Computed values

Q: What does PBEsol give for KLaTe2 (R3m)?
A: The unit cell volume (hexagonal axes, 12 atoms) is 457.3 Å³.

Task: estimate the r²SCAN result for Y2Pt3Al4Ge (P-4m2).
Answer: cell volume (10 atoms) 184.8 Å³

Q: What does rMS-RPBEl give for NbPdAg (I4mm)?
A: The unit cell volume (Z = 2) is 98.70 Å³ and the volume per atom is 16.45 Å³.

Task: estimate the PBEsol result for B1 CsI.
Answer: unit cell volume 447.0 Å³ and number of formula units Z 4